Calculated properties

crystal	symmetry	case	functional	remark	result
olivine-type Mg2GeS4	-	-	r²SCAN shifted to the HSE06 gap	-	refractive index along the a axis at 589 nm 2.28; refractive index n along [010] at λ = 589 nm 2.27; real part of the refractive index for E ∥ c at 589 nm 2.40
TlAgSe	Pnma	-	r²SCAN + spin-orbit coupling	The undoped crystal's own electrons and holes change the coefficient by 10 μV/K or more up to 10¹⁸ per cm³ at 600 K and up to 10¹⁹ at 900 K, and the second set's often at heavier doping and lower temperature too. Those values, of which some even have their sign reversed, hang on the gap, and on giving electrons and holes the same relaxation time. r2SCAN usually makes a gap too narrow. HSE06 gives these bands a gap of 0.99 eV	intrinsic σ/τ along the a axis at 600 K 0.0059 ×10¹⁸ per Ω m s; intrinsic σ/τ along the a axis at 900 K 0.13 ×10¹⁸ per Ω m s; b-axis electrical conductivity per relaxation time σ/τ of the undoped material at 600 K 0.0074 ×10¹⁸ per Ω m s; b-axis electrical conductivity per relaxation time σ/τ of the undoped material at 900 K 0.18 ×10¹⁸ per Ω m s; intrinsic electrical conductivity in the c direction divided by the relaxation time at 600 K 0.0049 ×10¹⁸ per Ω m s; intrinsic electrical conductivity in the c direction divided by the relaxation time at 900 K 0.12 ×10¹⁸ per Ω m s
Zr2PdGe2	C2/m	-	r2SCAN	metallic, and in good metals electrons carry most of the heat	ratio of bulk to shear moduli (K/G) 2.24; speed of sound (longitudinal) 5.44 km/s; transverse wave speed cT 2.88 km/s; average sound speed v_avg 3.22 km/s; ΘD 365 K; minimum lattice thermal conductivity κ_min 0.91 W m⁻¹ K⁻¹
CsAgMoBr6	C2	-	r²SCAN+U+rVV10	-	electron effective mass me* along the b direction 2.5 m0
BaFeCoAs2	I-4m2	-	r2SCAN	-	V/N 21 Å³ per atom
Cs3Bi3Te2SSe3	Cm	-	HSE06	-	mean distance between the cesium site and the 6 closest atoms 3.668 Å
MgHgS2	R3m	-	PBEsol	-	computed min. direct gap 0.701 eV
Li4CuNBrCl	Imm2	+1% biaxial strain in the (010) plane	r2SCAN	-	wavenumber of the lowest-lying optical phonon at the Brillouin zone centre (negative if imaginary) 87.40 cm^-1; average ε∞ 3.998; static refractive index n(0) averaged over directions 2.000
NbVO5	Pnma	holes	r²SCAN + spin-orbit coupling	-	absolute Seebeck coefficient S(T = 300 K) at doping level N = 1e+18 cm⁻³ 679 μV/K; absolute Seebeck coefficient S(T = 300 K) at doping level N = 1e+19 cm⁻³ 480 μV/K; absolute Seebeck coefficient S(T = 300 K) at doping level N = 1e+20 cm⁻³ 284 μV/K; absolute Seebeck coefficient S(T = 300 K) at doping level N = 1e+21 cm⁻³ 105 μV/K
RbKHgTe	F-43m	Ba substituting for K, 1 in 8	HSE06	doubtful	net spin magnetization integrated over the cell 1 μB
Zn0.36Ga0.33W0.17In0.14O1.57 glass	-	-	r²SCAN+rVV10	a learned potential made the glass	glass-limit thermal conductivity at 300 K from Cahill's formula 0.81 W m⁻¹ K⁻¹; Cahill minimum lattice thermal conductivity κ_min at high temperature 0.88 W m⁻¹ K⁻¹; compressional wave velocity 4.29 km/s; shear sound velocity 2.25 km/s
Mg3Zn2O5	C2/m	-	MS0	doubtful	direction-averaged hole mass mh (harmonic mean) 0.996 m0